crystal; symmetry; method; result
SrMn2(PO4)2; No. 148; r²SCAN+U; "highest lattice vibrational frequency 1200 cm⁻¹; maximum longitudinal phonon frequency at the Gamma point 1192 cm⁻¹; mean vibrational frequency 438 cm⁻¹; Debye temperature from the mean phonon frequency 840 K; largest phonon band gap 311 cm⁻¹; vibrational zero-point energy 81.4 meV/atom"
Ge5Te6; No. 166; r²SCAN+rVV10; "highest lattice vibrational frequency 199 cm⁻¹; mean vibrational frequency 103 cm⁻¹; Debye temperature from the mean phonon frequency 198 K; largest phonon band gap 0 cm⁻¹; vibrational zero-point energy 19.2 meV/atom; isochoric specific heat capacity (298 K) 0.237 J g⁻¹ K⁻¹"
KGdTe4; No. 125; r²SCAN+rVV10; "highest lattice vibrational frequency 181 cm⁻¹; mean vibrational frequency 98 cm⁻¹; Debye temperature from the mean phonon frequency 188 K; largest phonon band gap 13 cm⁻¹; vibrational zero-point energy 18.2 meV/atom; isochoric specific heat capacity (298 K) 0.207 J g⁻¹ K⁻¹"
Sr3Ir4Ga4; No. 217; DFT (r2SCAN); "highest lattice vibrational frequency 268 cm⁻¹; mean vibrational frequency 133 cm⁻¹; Debye temperature from the mean phonon frequency 255 K; largest phonon band gap 64 cm⁻¹; vibrational zero-point energy 24.7 meV/atom; isochoric specific heat capacity (298 K) 0.201 J g⁻¹ K⁻¹"
HgGa4P4Se; No. 160; DFT (r2SCAN); "highest lattice vibrational frequency 387 cm⁻¹; maximum longitudinal phonon frequency at the Gamma point 386 cm⁻¹; mean vibrational frequency 218 cm⁻¹; Debye temperature from the mean phonon frequency 418 K; largest phonon band gap 59 cm⁻¹; vibrational zero-point energy 40.5 meV/atom"
AgBi2S3Cl; No. 11; DFT (r2SCAN); "highest lattice vibrational frequency 307 cm⁻¹; maximum longitudinal phonon frequency at the Gamma point 307 cm⁻¹; mean vibrational frequency 136 cm⁻¹; Debye temperature from the mean phonon frequency 261 K; largest phonon band gap 0 cm⁻¹; vibrational zero-point energy 25.3 meV/atom"
lithiowodginite (LiTa3O8); -; DFT (r2SCAN); "highest lattice vibrational frequency 915 cm⁻¹; mean vibrational frequency 377 cm⁻¹; Debye temperature from the mean phonon frequency 723 K; largest phonon band gap 87 cm⁻¹; vibrational zero-point energy 70.1 meV/atom; isochoric specific heat capacity (298 K) 0.330 J g⁻¹ K⁻¹"
MAB phase manganese aluminum boride; No. 65; DFT (r2SCAN); "highest lattice vibrational frequency 870 cm⁻¹; mean vibrational frequency 395 cm⁻¹; Debye temperature from the mean phonon frequency 759 K; largest phonon band gap 97 cm⁻¹; vibrational zero-point energy 73.5 meV/atom; isochoric specific heat capacity (298 K) 0.578 J g⁻¹ K⁻¹"
BiAl2Se4; No. 126; r²SCAN+rVV10; "highest lattice vibrational frequency 449 cm⁻¹; mean vibrational frequency 181 cm⁻¹; Debye temperature from the mean phonon frequency 348 K; largest phonon band gap 81 cm⁻¹; vibrational zero-point energy 33.7 meV/atom; isochoric specific heat capacity (298 K) 0.277 J g⁻¹ K⁻¹"
GaAlF6; No. 148; DFT (r2SCAN); "highest lattice vibrational frequency 750 cm⁻¹; maximum longitudinal phonon frequency at the Gamma point 750 cm⁻¹; mean vibrational frequency 352 cm⁻¹; Debye temperature from the mean phonon frequency 675 K; largest phonon band gap 25 cm⁻¹; vibrational zero-point energy 65.4 meV/atom"
BaErAgS3; No. 12; DFT (r2SCAN); "highest lattice vibrational frequency 297 cm⁻¹; maximum longitudinal phonon frequency at the Gamma point 297 cm⁻¹; mean vibrational frequency 150 cm⁻¹; Debye temperature from the mean phonon frequency 288 K; largest phonon band gap 15 cm⁻¹; vibrational zero-point energy 27.9 meV/atom"
C2H6O; No. 7; r²SCAN+rVV10; "highest lattice vibrational frequency 3333 cm⁻¹; maximum longitudinal phonon frequency at the Gamma point 3333 cm⁻¹; mean vibrational frequency 1329 cm⁻¹; Debye temperature from the mean phonon frequency 2550 K; largest phonon band gap 1460 cm⁻¹; vibrational zero-point energy 247.2 meV/atom"